Computed values

hexagonal Pt2 Sn1 Tb1 (No. 194) was studied in DFT-r2SCAN, where its absorption cross section per unit volume of a small sphere in water from 400 to 700 nm equals 21 μm²/μm³ and its absorption cross section per unit volume of a small sphere in water from 700 to 1350 nm equals 6.1 μm²/μm³.

Within DFT-HSE06, orthorhombic Ag2 K2 S4 Zr1 (No. 21) is found to have a calculated minimum direct band gap of 3.29 eV and a calculated band gap in the presence of spin-orbit coupling of 2.84 eV.

Within DFT-r2SCAN, monoclinic Na2 O3 Ru1 (No. 15) is found to have an energy above the ground-state hull of 0.0 meV/atom, an atomisation energy per atom of 4.36 eV atom⁻¹ and a crystallographic density D$_{x}$ of 4.86 g/cc.

A H interstitial defect ($\mathrm{H_{i}}$) in monoclinic B2 Ba1 Se4 (No. 9) was studied in r2SCAN+rVV10 with HSE06 band edges (remark: further charges may be stable), where its (1+/1-) thermodynamic transition level above the valence band edge equals 1.02 eV and its (1+/1-) thermodynamic transition level below the conduction band edge equals 1.91 eV.

Within PET-OMat-S (machine-learned potential), hexagonal B1 Ru1 (No. 194) is found to have a lowest zone-centre optic mode frequency (negative when imaginary) of 155.5 cm^-1.

Within r2SCAN+rVV10, monoclinic Ag3 Ba1 Sb2 (No. 12) is found to have a V$_{zz}$(Ba) of 0.81 ×10²¹ V/m², an EFG asymmetry parameter η at the Ba site of 0.67, an abs(C$_{Q}$) for Ba of 4.63 MHz and a highest nuclear quadrupole resonance frequency of barium of 2.48 MHz.

Within DFT-r2SCAN, cubic Al7 Sr1 (No. 225) is found to have a modulus of rigidity (G) of 43.1 GPa, a Young's modulus of 105 GPa, a Poisson coefficient of 0.22, a crystallographic density D$_{x}$ of 3.01 g/cc, a bulk modulus of 61.9 GPa and an A$_{U}$ of 0.27.

Within r2SCAN+rVV10, triclinic Cl3 H1 Tl2 (No. 2) is found to have a H–Cl nearest-neighbor distance of 1.40 Å and a Tl–Cl nearest-neighbor distance of 3.00 Å.